Simulation summary

Formula	Space group	System	Method	Calculated lowest direct bandgap [eV]
MgCd3O4	P-43m	-	HLE17	1.671
(001)-oriented cubic F$_3$Pb surface	No. 225	film 18.0 angstroms in thickness	HSE06	4.053
tetragonal AgAl$_2$CuTe$_4$	No. 121	-	PBEsol	0.588
CdSn2I6	C2/m	-1% uniaxial strain along [100]	HISS	2.742